Simulation summary

| formula | space group | functional | result |
|---|---|---|---|
| HfSiO4 | F-43m | SevenNet-l3i5 (machine-learned potential) | volume of the unit cell (Z = 4) 561.2 Å³ |
| Sn2SSe | R-3m, #166 | GGA-PBEsol | cell volume (hexagonal axes) 299.4 Å³; number of formula units Z 3; volume per atom 24.95 Å³ |
| GeBi2Te4 | I-4m2 | GGA-PBEsol | unit-cell volume (14 atoms) 453.4 Å³; volume per atom 32.38 Å³ |
| NaNbVI6 | P4_2/m, #84 | r²SCAN | cell volume (18 atoms) 651.6 Å³; volume per atom 36.20 Å³ |
| Mg2SiSe4 | Fd-3m, #227 | GGA-PBEsol | volume of the conventional unit cell 1230 Å³; number of formula units Z 8; volume per atom 21.97 Å³ |
| Hf6CSb | R-3, #148 | GGA-PBEsol | conventional cell volume (hexagonal axes, 24 atoms) 469.0 Å³; volume per atom 19.54 Å³ |
| HoPt7Ge2 | I4/mmm, #139 | r²SCAN | unit cell volume 334.8 Å³; number of atoms in the cell 20 |
| Ca5CrNi2O8 | P4/mmm, #123 | r²SCAN | unit cell volume 194.6 Å³; number of formula units Z 1 |